First-principles data

According to r2SCAN, VFePd4 in P4/mmm has a volume scaling exponent of the magnetic moment of 0.73 and a modulus of hydrostatic compression of 172 GPa.
At the PBEsol level, Hg6ZnS2Se5 in R3m (lattice parameters set to Cd6ZnS2Se5 values) shows a frequency of the lowest Γ-point optical mode (negative values denote imaginary frequencies) of 13.42 cm-1.
At the r²SCAN+U level, CrGeSbO6 in P4_2nm shows a hole effective mass in the ab plane of 11 m_e and an effective mass of holes in the c direction of 26 m_e.
At the r²SCAN+rVV10 level, CoS in C2/m shows a calculated band-gap energy of 0.0 eV.
At the r2SCAN level, SrTiTeO6 in P312 shows a shear elastic modulus of 47 GPa and an E of 123 GPa.
At the r²SCAN with HSE06 band edges level, Ti_Ta in Sr2CoTaO6 in Fm-3m (remark: further charges may be stable) shows an acceptor level (0/1-) above Ev of 0.58 eV and an acceptor level (0/1-) below Ec of 3.40 eV.
At the HSE06 level, Mg2Hg2SF6 in Fd-3m shows a calculated band-gap energy of 4.3 eV.
At the r2SCAN level, Ir5Zn2SiB2 in P4/mbm shows a colour parameter L* of 74, a color coordinate a* of -1, a yellowness (b*) of 4 and a C* of 4.
At the PBEsol level, Hf2Ge2SeS in P4mm shows a volume per atom of 18 Å³/atom.
According to r²SCAN+rVV10, Nb2IrTe6 in C2/m has a formation enthalpy of -0.4 eV per atom.
At the r2SCAN level, ScHf3B8 in P6/mmm shows a theoretical density of 9.32 g/cc, a signed distance to the hull of all other phases (positive above) of -5 meV per atom, a cohesive energy (E_coh) of 7.11 eV per atom and a DOS at the Fermi level of 0.13 per eV per atom.
At the r2SCAN level, δ′-Ti2N in I4_1/amd shows a vibrational contribution to the free energy at 50 K of 67 meV per atom, a vibrational contribution to the free energy at 100 K of 66 meV per atom, a vibrational contribution to the free energy at 200 K of 59 meV per atom, a vibrational contribution to the free energy at 298 K of 44 meV per atom, a vibrational contribution to the free energy at 600 K of -37 meV per atom and a vibrational contribution to the free energy at 1000 K of -200 meV per atom.
At the r²SCAN+rVV10 level, Sr4AuBi2Sb2 in C2/m shows a real part ε1 of the complex permittivity for 633 nm light of 14 and an optical dielectric constant (imaginary part, 633 nm) of 14.
According to r2SCAN, GdRh2In in P4/mmm has a Gd 5d PDOS per atom integrated over occupied states of 2.1, an EF-referenced center of mass of the occupied Gd 5d partial DOS of -3.20 eV, a Gd 4f PDOS per atom integrated over occupied states of 7.1, an EF-referenced center of mass of the occupied Gd 4f partial DOS of -4.76 eV, a Rh 4d PDOS per atom integrated over occupied states of 8.4 and an EF-referenced center of mass of the occupied Rh 4d partial DOS of -2.54 eV.
At the HSE06 + spin-orbit coupling level, electrons in BaSeS2 in P-421m shows a Seebeck coefficient at room temperature and a carrier concentration of 1e+18 cm⁻³ of -449 μV K⁻¹, a Seebeck coefficient at room temperature and a carrier concentration of 1e+19 cm⁻³ of -256 μV K⁻¹, a Seebeck coefficient at room temperature and a carrier concentration of 1e+20 cm⁻³ of -99 μV K⁻¹ and a Seebeck coefficient at room temperature and a carrier concentration of 1e+21 cm⁻³ of -54 μV K⁻¹.
According to r²SCAN+rVV10, Rb3Sc3PaS8 in R-3m has a fully spin-polarised energy range at the top of the valence band of 2.14 eV and an opposite-spin conduction band edge above the CBM of 0.08 eV.
At the MS-B86bl level, BaPbHf2O6 in Imm2 shows a volume per atom of 15 Å³/atom.
According to r2SCAN, La2Pd3ZnGe4 in P-4m2 has an imaginary dielectric function ε2 (interband only) at 0.5 eV of 55, an imaginary dielectric function ε2 (interband only) at 0.75 eV of 33, an imaginary dielectric function ε2 (interband only) at 1 eV of 25, an imaginary dielectric function ε2 (interband only) at 1.25 eV of 18, an imaginary dielectric function ε2 (interband only) at 1.5 eV of 14 and an imaginary dielectric function ε2 (interband only) at 2 eV of 15.
At the r²SCAN+U level, Li6FeBr8 in I4/mmm shows a net spin moment of 0.0 μ_B/atom.
According to r2SCAN, Cu2Mo2O5 in Pmm2 has a formation enthalpy of -1.6 eV per atom.
According to HSE06, TaMo4 in I4/m has a calculated band-gap energy of 0.0 eV.
At the r2SCAN level, the 193Ir nuclear gamma resonance (NGR) spectrum of Ba4ScIr3O12 in R-3m shows an average isomer shift relative to Ir metal of -0.59 mm/s.
According to r2SCAN, Hf2TiCu in P4/mmm has an electronic density of states at the Fermi level N(EF) of 0.75 per eV per atom.
At the r2SCAN level, TaIrCu4 in F-43m shows a shear elastic modulus of 99.7 GPa, an E of 262 GPa, a Poisson's ratio of 0.31, a theoretical density of 13.8 g/cc, a modulus of hydrostatic compression of 234 GPa and a universal elastic anisotropy index of 0.06.
At the HSE06 level, P_Si–Y_Hf in hafnon (HfSiO4) (remark: some electrons of P_Si–Y_Hf(-4) may be the host's own; P_Si–Y_Hf(-4) may not be converged) shows a transition level (2-/4-) above Ev of 6.81 eV and a transition level (2-/4-) below Ec of 0.43 eV.
According to r²SCAN+U, RbMnF4·H2O in C2/c has a specific heat at constant volume at 298 K of 0.696 J g⁻¹ K⁻¹.
According to r2SCAN, Y3Mg3IrCuAg in P-6 has a real part ε1 of the complex permittivity for 633 nm light of -8.0 and an optical dielectric constant (imaginary part, 633 nm) of 17.
At the r2SCAN level, Pd5GaP in P4/mmm shows an imaginary dielectric function ε2 (interband only) at 0.5 eV of 13, an imaginary dielectric function ε2 (interband only) at 0.75 eV of 22, an imaginary dielectric function ε2 (interband only) at 1 eV of 52, an imaginary dielectric function ε2 (interband only) at 1.25 eV of 57, an imaginary dielectric function ε2 (interband only) at 1.5 eV of 36 and an imaginary dielectric function ε2 (interband only) at 2 eV of 31.
At the r2SCAN level, La3Rh4Sn4 in Immm shows a volume per atom of 22 Å³/atom.
According to r2SCAN, Mn3Pt in P-4m2 has a theoretical density of 10.25 g/cc, a cohesive energy (E_coh) of 4.31 eV per atom and a DOS at the Fermi level of 0.59 per eV per atom.
At the r2SCAN level, Y2PdAs2 in P63mc shows a minimum Pd–As interatomic distance of 2.48 Å and a minimum Y–As interatomic distance of 2.92 Å.
At the r²SCAN+rVV10 level, C24H28B2CaN16O2(011) surface in P-1 (top layer H (out of C2H2N), then CHN (out of C3H3N), half a plane of C2N2, C2H2 (out of C3H3N), H, H, C2H2, C2HN (out of C2H2N) and N, from the bulk band edges) shows a surface EA of 2.0 eV.